Computed values

r2SCAN predicts that intermetallic YHf₄Ru₅ in No. 123 has an imaginary part of the dielectric constant due to interband transitions at 0.5 eV of 24, an imaginary part of the dielectric constant due to interband transitions at 0.75 eV of 19, an imaginary part of the dielectric constant due to interband transitions at 1 eV of 20, an imaginary part of the dielectric constant due to interband transitions at 1.25 eV of 22, an imaginary part of the dielectric constant due to interband transitions at 1.5 eV of 25 and an imaginary part of the dielectric constant due to interband transitions at 2 eV of 23.
r2SCAN gives intermetallic MnCoGa₂ in No. 123 an imaginary part of the dielectric constant due to interband transitions at 3 eV of 18 and an imaginary part of the dielectric constant due to interband transitions at 5 eV of 10.
r2SCAN gives Ce₂SbO₂ in No. 139 an imaginary part of the dielectric constant due to interband transitions at 0.5 eV of 8.7, an imaginary part of the dielectric constant due to interband transitions at 0.75 eV of 9.9, an imaginary part of the dielectric constant due to interband transitions at 1 eV of 7.0, an imaginary part of the dielectric constant due to interband transitions at 1.25 eV of 7.0, an imaginary part of the dielectric constant due to interband transitions at 1.5 eV of 8.8 and an imaginary part of the dielectric constant due to interband transitions at 2 eV of 7.3.
r2SCAN gives Ti6RuAs2 in P-62m an imaginary part of the dielectric constant due to interband transitions at 3 eV of 20 and an imaginary part of the dielectric constant due to interband transitions at 5 eV of 9.5.
r2SCAN gives CaAg7Zn5 in Imm2 an imaginary part of the dielectric constant due to interband transitions at 3 eV of 4.2 and an imaginary part of the dielectric constant due to interband transitions at 5 eV of 4.4.
r2SCAN predicts that intermetallic Zr₂RhAl₃ in No. 166 has an imaginary part of the dielectric constant due to interband transitions at 3 eV of 9.6 and an imaginary part of the dielectric constant due to interband transitions at 5 eV of 9.4.
r2SCAN predicts that intermetallic Zr₃Pt₂Ga₄ in No. 12 has an imaginary part of the dielectric constant due to interband transitions at 3 eV of 16 and an imaginary part of the dielectric constant due to interband transitions at 5 eV of 12.
r2SCAN gives intermetallic Ca₂NiRh₃Sn₄ in No. 115 an imaginary part of the dielectric constant due to interband transitions at 0.5 eV of 94, an imaginary part of the dielectric constant due to interband transitions at 0.75 eV of 56, an imaginary part of the dielectric constant due to interband transitions at 1 eV of 31, an imaginary part of the dielectric constant due to interband transitions at 1.25 eV of 23, an imaginary part of the dielectric constant due to interband transitions at 1.5 eV of 15 and an imaginary part of the dielectric constant due to interband transitions at 2 eV of 11.
r2SCAN predicts that intermetallic HfFe₂Al₅ in No. 139 has an imaginary part of the dielectric constant due to interband transitions at 3 eV of 17 and an imaginary part of the dielectric constant due to interband transitions at 5 eV of 11.
r2SCAN predicts that the copper tin phosphide CuSnP in No. 187 has an imaginary part of the dielectric constant due to interband transitions at 3 eV of 27 and an imaginary part of the dielectric constant due to interband transitions at 5 eV of 7.8.
r2SCAN predicts that intermetallic La₃Rh₄Ga₄ in No. 217 has an imaginary part of the dielectric constant due to interband transitions at 0.5 eV of 73, an imaginary part of the dielectric constant due to interband transitions at 0.75 eV of 34, an imaginary part of the dielectric constant due to interband transitions at 1 eV of 27, an imaginary part of the dielectric constant due to interband transitions at 1.25 eV of 19, an imaginary part of the dielectric constant due to interband transitions at 1.5 eV of 21 and an imaginary part of the dielectric constant due to interband transitions at 2 eV of 15.
r2SCAN gives LaHf2Rh2 in I4/mmm an imaginary part of the dielectric constant due to interband transitions at 0.5 eV of 53, an imaginary part of the dielectric constant due to interband transitions at 0.75 eV of 30, an imaginary part of the dielectric constant due to interband transitions at 1 eV of 27, an imaginary part of the dielectric constant due to interband transitions at 1.25 eV of 24, an imaginary part of the dielectric constant due to interband transitions at 1.5 eV of 25 and an imaginary part of the dielectric constant due to interband transitions at 2 eV of 20.
r2SCAN gives intermetallic Sr₃Rh₂Ga₄ in No. 12 an imaginary part of the dielectric constant due to interband transitions at 0.5 eV of 61, an imaginary part of the dielectric constant due to interband transitions at 0.75 eV of 44, an imaginary part of the dielectric constant due to interband transitions at 1 eV of 31, an imaginary part of the dielectric constant due to interband transitions at 1.25 eV of 21, an imaginary part of the dielectric constant due to interband transitions at 1.5 eV of 20 and an imaginary part of the dielectric constant due to interband transitions at 2 eV of 16.
r2SCAN predicts that intermetallic Pd₃AuIn in No. 63 has an imaginary part of the dielectric constant due to interband transitions at 0.5 eV of 48, an imaginary part of the dielectric constant due to interband transitions at 0.75 eV of 35, an imaginary part of the dielectric constant due to interband transitions at 1 eV of 24, an imaginary part of the dielectric constant due to interband transitions at 1.25 eV of 20, an imaginary part of the dielectric constant due to interband transitions at 1.5 eV of 19 and an imaginary part of the dielectric constant due to interband transitions at 2 eV of 16.
r2SCAN gives intermetallic MgPdSn in No. 62 an imaginary part of the dielectric constant due to interband transitions at 3 eV of 12 and an imaginary part of the dielectric constant due to interband transitions at 5 eV of 5.5.
r2SCAN predicts that Cu₂PSe₃ in No. 44 has an imaginary part of the dielectric constant due to interband transitions at 0.5 eV of 5.1, an imaginary part of the dielectric constant due to interband transitions at 0.75 eV of 13, an imaginary part of the dielectric constant due to interband transitions at 1 eV of 7.7, an imaginary part of the dielectric constant due to interband transitions at 1.25 eV of 4.6, an imaginary part of the dielectric constant due to interband transitions at 1.5 eV of 3.5 and an imaginary part of the dielectric constant due to interband transitions at 2 eV of 7.1.
r2SCAN predicts that the lanthanum aluminum silicide LaAlSi in No. 187 has an imaginary part of the dielectric constant due to interband transitions at 0.5 eV of 65, an imaginary part of the dielectric constant due to interband transitions at 0.75 eV of 50, an imaginary part of the dielectric constant due to interband transitions at 1 eV of 36, an imaginary part of the dielectric constant due to interband transitions at 1.25 eV of 30, an imaginary part of the dielectric constant due to interband transitions at 1.5 eV of 37 and an imaginary part of the dielectric constant due to interband transitions at 2 eV of 11.
r2SCAN gives intermetallic LaPt₂CuZn in No. 119 an imaginary part of the dielectric constant due to interband transitions at 3 eV of 15 and an imaginary part of the dielectric constant due to interband transitions at 5 eV of 6.3.
r2SCAN gives the scandium zirconium iridium telluride Sc₃Zr₃IrTe₂ in No. 189 an imaginary part of the dielectric constant due to interband transitions at 0.5 eV of 42, an imaginary part of the dielectric constant due to interband transitions at 0.75 eV of 38, an imaginary part of the dielectric constant due to interband transitions at 1 eV of 37, an imaginary part of the dielectric constant due to interband transitions at 1.25 eV of 33, an imaginary part of the dielectric constant due to interband transitions at 1.5 eV of 30 and an imaginary part of the dielectric constant due to interband transitions at 2 eV of 21.
r2SCAN gives Sc3Ti2NbN6 in C2/m an imaginary part of the dielectric constant due to interband transitions at 3 eV of 3.2 and an imaginary part of the dielectric constant due to interband transitions at 5 eV of 6.0.
r2SCAN gives intermetallic CaNiIn in No. 62 an imaginary part of the dielectric constant due to interband transitions at 0.5 eV of 72, an imaginary part of the dielectric constant due to interband transitions at 0.75 eV of 38, an imaginary part of the dielectric constant due to interband transitions at 1 eV of 32, an imaginary part of the dielectric constant due to interband transitions at 1.25 eV of 24, an imaginary part of the dielectric constant due to interband transitions at 1.5 eV of 23 and an imaginary part of the dielectric constant due to interband transitions at 2 eV of 14.
r2SCAN predicts that Nb10Mo in C2/m has an imaginary part of the dielectric constant due to interband transitions at 3 eV of 19 and an imaginary part of the dielectric constant due to interband transitions at 5 eV of 20.
r2SCAN predicts that LaMg4Zn2 in P42/mnm has an imaginary part of the dielectric constant due to interband transitions at 3 eV of 9.8 and an imaginary part of the dielectric constant due to interband transitions at 5 eV of 3.8.
r2SCAN predicts that intermetallic Ag₇Au₅ in No. 25 has an imaginary part of the dielectric constant due to interband transitions at 3 eV of 4.1 and an imaginary part of the dielectric constant due to interband transitions at 5 eV of 4.3.
r2SCAN predicts that intermetallic ZrPdZn₁₁ in No. 12 has an imaginary part of the dielectric constant due to interband transitions at 3 eV of 23 and an imaginary part of the dielectric constant due to interband transitions at 5 eV of 6.1.
r2SCAN predicts that intermetallic Ag₆AuIn in No. 123 has an imaginary part of the dielectric constant due to interband transitions at 0.5 eV of 106, an imaginary part of the dielectric constant due to interband transitions at 0.75 eV of 44, an imaginary part of the dielectric constant due to interband transitions at 1 eV of 23, an imaginary part of the dielectric constant due to interband transitions at 1.25 eV of 13, an imaginary part of the dielectric constant due to interband transitions at 1.5 eV of 8.5 and an imaginary part of the dielectric constant due to interband transitions at 2 eV of 5.1.
r2SCAN gives the copper titanium selenide CuTi₂Se₄ in No. 227 an imaginary part of the dielectric constant due to interband transitions at 0.5 eV of 17, an imaginary part of the dielectric constant due to interband transitions at 0.75 eV of 9.3, an imaginary part of the dielectric constant due to interband transitions at 1 eV of 11, an imaginary part of the dielectric constant due to interband transitions at 1.25 eV of 8.4, an imaginary part of the dielectric constant due to interband transitions at 1.5 eV of 9.0 and an imaginary part of the dielectric constant due to interband transitions at 2 eV of 11.
r2SCAN gives intermetallic Sr₂Au₉Bi in No. 166 an imaginary part of the dielectric constant due to interband transitions at 3 eV of 8.6 and an imaginary part of the dielectric constant due to interband transitions at 5 eV of 5.5.
r2SCAN predicts that intermetallic La₃Au₈Sn₃ in No. 71 has an imaginary part of the dielectric constant due to interband transitions at 0.5 eV of 76, an imaginary part of the dielectric constant due to interband transitions at 0.75 eV of 64, an imaginary part of the dielectric constant due to interband transitions at 1 eV of 53, an imaginary part of the dielectric constant due to interband transitions at 1.25 eV of 48, an imaginary part of the dielectric constant due to interband transitions at 1.5 eV of 37 and an imaginary part of the dielectric constant due to interband transitions at 2 eV of 17.
r2SCAN gives W₆B₄C in No. 55 an imaginary part of the dielectric constant due to interband transitions at 3 eV of 19 and an imaginary part of the dielectric constant due to interband transitions at 5 eV of 12.
r2SCAN gives intermetallic LaY₂Pd₉ in No. 166 an imaginary part of the dielectric constant due to interband transitions at 0.5 eV of 45, an imaginary part of the dielectric constant due to interband transitions at 0.75 eV of 37, an imaginary part of the dielectric constant due to interband transitions at 1 eV of 36, an imaginary part of the dielectric constant due to interband transitions at 1.25 eV of 35, an imaginary part of the dielectric constant due to interband transitions at 1.5 eV of 33 and an imaginary part of the dielectric constant due to interband transitions at 2 eV of 24.
r2SCAN gives the plutonium selenide PuSe in No. 166 an imaginary part of the dielectric constant due to interband transitions at 0.5 eV of 39, an imaginary part of the dielectric constant due to interband transitions at 0.75 eV of 35, an imaginary part of the dielectric constant due to interband transitions at 1 eV of 33, an imaginary part of the dielectric constant due to interband transitions at 1.25 eV of 20, an imaginary part of the dielectric constant due to interband transitions at 1.5 eV of 12 and an imaginary part of the dielectric constant due to interband transitions at 2 eV of 8.0.